With HSEsol, we obtain for Ca₂ZnNi₂ [No. 71] a lowest optical phonon at the zone centre (negative if imaginary) of 103.3 cm⁻¹.
Calculations on CaCu₂C₂ [No. 70] with MACE-MPA-0 (machine-learned potential) yield a lowest optical phonon at the zone centre (negative if imaginary) of 62.84 cm⁻¹.